DFT results

Task: estimate the r²SCAN result for B1 cadmium oxide (ε_biax = +0.8% in the (001) plane).
Answer: DOS within ~0.2 eV of EF 0.051 states/eV per atom, ΔE vs. the undeformed cell 1.029 meV/atom and average in-plane stress (σxx + σyy)/2 (tensile > 0) 1.695 GPa

Q: What does BEEF-vdW give for Ti2TaS2Se4 (Cm) (ε_biax = -0.5% in the (001) plane)?
A: The DOS within ~0.2 eV of EF is 0.449 states/eV per atom.

Task: estimate the optPBE-vdW result for IrV4Nb (F-43m) (lattice parameters set to NbV4Co values).
Answer: DOS within ~0.2 eV of EF 1.325 states/eV per atom

Task: estimate the HISS result for the (110) surface of HfNbMn2 (Fm-3m) (8.7 Å film).
Answer: DOS within ~0.2 eV of EF 0.608 states/eV per atom, spin polarisation in the vicinity of the Fermi level -26.76 % and highest spin magnetic moment among all atomic sites 3.719 Bohr magnetons

Task: estimate the rSCAN result for Nb3N2 (R-3c).
Answer: DOS within ~0.2 eV of EF 0.490 states/eV per atom

Q: What does vdW-DF-cx give for TiTaB2 (Amm2)?
A: The DOS within ~0.2 eV of EF is 0.388 states/eV per atom and the mean Fermi speed is 4.579 10⁵ m/s.

Q: What does GGA-PBEsol give for Al2CoMo (P4/mmm) (remark: not the ground state; doubtful)?
A: The DOS within ~0.2 eV of EF is 0.867 states/eV per atom, the mean Fermi speed is 2.731 10⁵ m/s, the G_VRH is 78.48 GPa, the aggregate Young's modulus Y (VRH) is 206.2 GPa, the C11 is 268.6 GPa and the C12 is 140.7 GPa.

Task: estimate the r2SCAN-L result for CsCl-type RuTa.
Answer: DOS within ~0.2 eV of EF 1.609 states/eV per atom and mean Fermi speed 3.289 10⁵ m/s

Task: estimate the optB86b-vdW result for the (11-20) facet of WCoP2 (P63/mmc) (4.9 Å slab) (remark: doubtful).
Answer: DOS within ~0.2 eV of EF 0.676 states/eV per atom

Q: What does MS-PBEl give for Al5CuW4 (P4/mmm)?
A: The DOS within ~0.2 eV of EF is 0.602 states/eV per atom.

Task: estimate the r²SCAN result for TaHfC2 (R-3m) ((10-10) in-plane biaxial strain of -3%, no out-of-plane cell relaxation).
Answer: DOS within ~0.2 eV of EF 0.247 states/eV per atom, mean Fermi speed 8.079 10⁵ m/s and average in-plane stress (σxx + σyy)/2 (tensile > 0) -25.72 GPa

Task: estimate the optB88-vdW result for ZnSnS (Cmcm) (at 1 GPa).
Answer: DOS within ~0.2 eV of EF 0.212 states/eV per atom

Task: estimate the HSE result for Sc4PdPt2Ga (R-3m) (+1.5% uniaxial strain along [0001]).
Answer: DOS within ~0.2 eV of EF 0.469 states/eV per atom, ΔE vs. the undeformed cell 1.911 meV/atom and uniaxial stress (tension positive) 2.150 GPa

Q: What does WC give for Al2Cu5Au (I4/mmm)?
A: The DOS within ~0.2 eV of EF is 0.317 states/eV per atom.

Q: What does mTASK give for a 2D sheet of Mo4NbSSe9 (Cm) (1 layer thick)?
A: The DOS within ~0.2 eV of EF is 0.377 states/eV per atom.

Q: What does LDA give for V2MoRu (Fm-3m) (on the lattice of Nb2MoRu)?
A: The DOS within ~0.2 eV of EF is 0.679 states/eV per atom.

Task: estimate the BLYP result for Ba2FeTaO6 (P4/mmm) (+1.6% biaxial strain in the (001) plane) (remark: not the ground state).
Answer: DOS within ~0.2 eV of EF 0.224 states/eV per atom, spin polarisation in the vicinity of the Fermi level -65.19 %, highest spin magnetic moment among all atomic sites 3.701 Bohr magnetons, ΔE vs. the undeformed cell 5.045 meV/atom and average in-plane stress (σxx + σyy)/2 (tensile > 0) 3.486 GPa

Q: What does LDA give for Co3Cr (P63/mmc)?
A: The DOS within ~0.2 eV of EF is 1.150 states/eV per atom.

Q: What does r²SCAN give for Zn2AlSrSi2 (P-3m1) (lattice parameters set to SrMgZn2Si2 values)?
A: The DOS within ~0.2 eV of EF is 0.237 states/eV per atom, the unscreened plasma energy averaged over polarisation directions is 5.604 eV, the in-plane Drude plasma frequency is 6.664 eV, the c-axis Drude plasma frequency is 2.325 eV, the (ρλ)_avg over directions is 17.24 10⁻¹⁶ Ω m² and the basal-plane ρλ is 12.50 10⁻¹⁶ Ω m².

Task: estimate the GGA-PBEsol result for Ge2W (I4/mmm).
Answer: DOS within ~0.2 eV of EF 0.282 states/eV per atom, mean Fermi speed 4.664 10⁵ m/s, unscreened plasma energy averaged over polarisation directions 3.377 eV, in-plane Drude plasma frequency 2.908 eV, c-axis Drude plasma frequency 4.161 eV and (ρλ)_avg over directions 21.55 10⁻¹⁶ Ω m²

Q: What does r²SCAN give for AuRhSr2N (P4/mmm)?
A: The DOS within ~0.2 eV of EF is 0.408 states/eV per atom, the unscreened plasma energy averaged over polarisation directions is 4.728 eV, the in-plane Drude plasma frequency is 3.005 eV, the c-axis Drude plasma frequency is 7.000 eV, the (ρλ)_avg over directions is 15.82 10⁻¹⁶ Ω m² and the basal-plane ρλ is 33.48 10⁻¹⁶ Ω m².

Q: What does r²SCAN give for Na2Ga2S3Se (R3m) (on the lattice of In2Ga2S3Se)?
A: The DOS within ~0.2 eV of EF is 0.670 states/eV per atom.

Q: What does r2SCAN+SOC give for Nb2ZrHfGe2 (I4mm)?
A: The DOS within ~0.2 eV of EF is 0.456 states/eV per atom.

Task: estimate the r²SCAN result for InPd5Hf4 (P4/mmm).
Answer: DOS within ~0.2 eV of EF 0.704 states/eV per atom, G_VRH 36.04 GPa, aggregate Young's modulus Y (VRH) 99.69 GPa, C11 178.5 GPa, C12 128.4 GPa and C13 121.6 GPa